Computed values

Crystal & Space group & Theory & Remark & Result \\
\hline
CoCu$_{2}$Cl$_{4}$ & I$\bar{4}$2m, No. 121 & PBEsol+SOC & other calculations of this phase find no net moment & magnetic moment per formula unit 2.99 μB \\
alpha-AlLiO$_{2}$ & R$\bar{3}$m, No. 166 & hybrid DFT (HSE06) & - & net magnetic moment 0.00 μB/formula unit \\
KNdO2 & R-3m & PBEsol+SOC & other calculations of this phase find no net moment & net moment per formula unit 2.96 μB \\
Fe$_{3}$Pt & R$\bar{3}$m, No. 166 & SOGGA & - & total spin moment 8.30 μB per formula unit \\
Cd$_{2}$IrLa & Cmcm, No. 63 & DFT (PBEsol) & - & total spin moment 0.00 μB per formula unit \\
Th$_{4}$Sb$_{3}$ & I$\bar{4}$3d, No. 220 & r2SCAN+rVV10 & - & total magnetic moment 1.83 μB/formula unit \\
CuSiO3 & R3c & BLYP+D3(BJ) & another spin order may be lower & total magnetic moment 1.0 μB/formula unit \\
W$_{2}$PN & P$\bar{6}$m2, No. 187 & DFT (r2SCAN) & - & total magnetic moment per formula unit 0.00 μB \\